Crystal  Space group  Method  Remark  Result
SnC₄Si  P1, No. 1  DFT (r2SCAN)  doubtful: the cells may differ in a second way, such as a distortion that only some of them made, so their differences needn't come from the stated change  unit-cell volume 67.54 Å³; number of formula units Z 1
Nb₃MoCN₂  Immm, No. 71  DFT (r2SCAN)  -  unit cell volume 165.0 Å³; number of atoms in the cell 14